Computed values

r2SCAN+U and HSE06 run on InGaCr2O6 (space group R3) finished: maximum thickness-shear electromechanical coupling coefficient k² = 2.7 %, maximum e31,f = 0.65 C/m2, maximum piezoelectric energy-harvesting figure of merit (FOM) = 4.1 GPa
DFT (r2SCAN) run on ordered In0.5Al0.5N (space group #33) finished: maximum thickness-shear electromechanical coupling coefficient k² = 5.6 %, maximum e31,f = 0.99 C/m2, maximum piezoelectric energy-harvesting figure of merit (FOM) = 9.6 GPa
r2SCAN+rVV10 and r2SCAN run on BaCaZnAs2 (space group Cmc21) finished: maximum thickness-shear electromechanical coupling coefficient k² = 12.9 %, maximum e31,f = 1.15 C/m2, maximum piezoelectric energy-harvesting figure of merit (FOM) = 7.6 GPa
DFT (r2SCAN) run on IrAsTe (space group #198) finished: maximum thickness-shear electromechanical coupling coefficient k² = 0.1 %, maximum e31,f = 0.17 C/m2, maximum piezoelectric energy-harvesting figure of merit (FOM) = 0.16 GPa